crystal & symmetry & system & theory & remark & result & experiment \\
\hline
Ba4Bi2O & I4mm & electrons & HSE06 + SOC & - & peak relaxation-time-normalized power factor at 300 K with S at least 100 μV K⁻¹ in absolute value 2.2 ×10¹⁰ W/(m K² s); peak relaxation-time-normalized power factor at 600 K with S at least 100 μV K⁻¹ in absolute value 6.1 ×10¹⁰ W/(m K² s) & - \\
Zn$_2$N & P$\bar{3}$, No. 147 & - & DFT-r2SCAN & - & density 6.43 g cm⁻³; energy above the lowest-energy combination of other phases 82 meV/atom; atomisation energy per atom 2.52 eV/atom; electronic density of states at the Fermi level N(E$_F$) 0.08 per eV per atom & - \\
CaTa$_2$O$_4$ & Pbcm, No. 57 & - & DFT-r2SCAN & - & density 8.83 g cm⁻³; energy above the lowest-energy combination of other phases 54 meV/atom; atomisation energy per atom 7.08 eV/atom & - \\
Au(001) deposited on TeO$_2$(100) (paratellurite structure) & - & - & r²SCAN+rVV10 & - & metal–substrate distance 2.51 Å & - \\
Tl2WO4 & P-3m1 & electrons & HSE06 + SOC & - & maximum S²σ/τ at 300 K 19 ×10¹⁰ W/(m K² s); maximum S²σ/τ at 600 K 27 ×10¹⁰ W/(m K² s); maximum S²σ/τ at 900 K 31 ×10¹⁰ W/(m K² s) & - \\
Ba$_2$BiNbO$_6$ & C2/c, No. 15 & - & DFT-r2SCAN & - & a 8.525 Å; cell length b 8.673 Å; lattice constant c 8.525 Å & - \\
IrAs3 & Im-3 & - & PET-OMat, Reuss's bound at 300 K, on a structure that the potential relaxed and DFT didn't & - & bulk modulus K 117 GPa & bulk modulus = 150 GPa (skutterudite) \\
In2GaAs3 & C2/m & - & DFT (LDA) & - & density of states N(E) averaged over approximately E$_F$ ± 0.4 eV 0.332 states/eV per atom & - \\
Cd$_4$Zn$_3$S$_5$Te$_2$ & R3m, No. 160 & neutral copper interstitial (Cu$_\text{i}$), supercell size: 42 atoms, reference: pure elements & SOGGA & doubtful: it includes the strain energy of another functional's geometry & energy of formation 1.47 eV & - \\
BaVF$_5$ & C2/c, No. 15 & - & r²SCAN+U & - & formation energy from the elements -3.62 eV/atom & - \\
EuNiSi$_2$ & Cmcm, No. 63 & - & DFT-r2SCAN & - & absolute value of eQV_zz/h at the nickel nucleus 4.94 MHz; maximum nickel nuclear quadrupole resonance (NQR) frequency 2.60 MHz & - \\
Ti$_7$SiN$_8$ & Fm$\bar{3}$m, No. 225 & - & DFT-r2SCAN & - & volume 9.3 Å³/atom & - \\
2H-gallium(II) sulfide & - & (0001) surface, S-terminated, with Ga beneath, from the bulk band edges & r²SCAN+rVV10 & - & E$_{vac}$ − E$_{VBM}$ 5.81 eV & GaS (P63/mmc): surface ionisation energy = 6.5 eV \\
orthorhombic CrVO4 & Cmcm & at 300 K & r²SCAN+U & - & lattice contribution to the thermal conductivity 28 W m⁻¹ K⁻¹; isotopically pure lattice thermal conductivity 28 W m⁻¹ K⁻¹; lattice thermal conductivity at a grain size of 100 nm 15 W m⁻¹ K⁻¹; lattice contribution to the thermal diffusivity 11 mm²/s; C$_V$ per unit volume 2.54 MJ/(m³ K); heat-capacity-weighted phonon–phonon linewidth in per cent of frequency 0.64 & - \\
Rh$_3$CuZn$_4$ & I4/mmm, No. 139 & - & DFT-r2SCAN & - & colour parameter L* 80; a* -1; yellowness (b*) 6; colour coordinate C* (CIELAB) 6 & - \\
rutile-like manganese dicyanamide & - & - & DFT-HSE06 & - & calculated bandgap 4.91 eV & - \\
CsNpPuO$_6$ & C2/m, No. 12 & - & r²SCAN shifted to the HSE06 gap & - & calculated offset of the absorption onset above the band gap 0.27 eV; direct absorption onset at α = 10 μm⁻¹ 3.28 eV; linear absorption coefficient (direct transitions, 589 nm) 0.00 per μm; ideal solar cell efficiency η (thickness L = 0.5 μm, direct absorption) 9.5 % & - \\
ZrIrPd$_2$ & P4/mmm, No. 123 & - & DFT-r2SCAN & - & modulus of elasticity in shear 101 GPa; tensile modulus 263 GPa; Poisson ratio 0.30; density 13 g cm⁻³; bulk modulus of elasticity 216 GPa; universal anisotropy index A^U 0.27 & - \\
C$_{12}$H$_{12}$CdCl$_2$N$_2$ & C2/c, No. 15 & - & r²SCAN+rVV10 & - & dE_g/dP -122 meV/GPa; calculated ∂E$_g$/∂(ln V) 1.80 eV; calculated direct band gap deformation potential ∂E$_g$,dir/∂ln V 2.04 eV; bulk modulus of elasticity 14.8 GPa & - \\
NiCoS$_4$ & P2/m, No. 10 & - & r²SCAN+rVV10 & - & modulus of elasticity in shear 35.1 GPa; tensile modulus 90.4 GPa; Poisson ratio 0.29; density 4.51 g cm⁻³; bulk modulus of elasticity 58.5 GPa; universal anisotropy index A^U 4.2 & - \\
Pt$_2$Au & I4/mmm, No. 139 & lattice parameters set to Pt$_2$Pd values & DFT-HSE06 & - & density of states N(E) averaged over approximately E$_F$ ± 0.2 eV 0.829 states/eV per atom; average electron speed at the Fermi level 5.262 10⁵ m/s & - \\
Tl$_3$La$_2$CeS$_6$ & C2/m, No. 12 & - & r²SCAN+rVV10 & - & EFG V$_{zz}$ (La) 5.78 ×10²¹ V/m²; La-site field-gradient asymmetry parameter 0.03; absolute value of eQV_zz/h at the lanthanum nucleus 28.8 MHz; maximum lanthanum nuclear quadrupole resonance (NQR) frequency 6.17 MHz & - \\
MgCdTe2 & Pmn21 & F on Te's site, site 2a at 0 0.08 0.37 & r²SCAN+rVV10 with HSE06 band edges & - & E(+/-) - E$_{VBM}$ 1.54 eV; E$_{CBM}$ - E(+/-) 0.81 eV & - \\
Pb2Mg3S4Se & R3m & - & DFT-HSE06 & - & calculated direct band gap 1.809 eV & - \\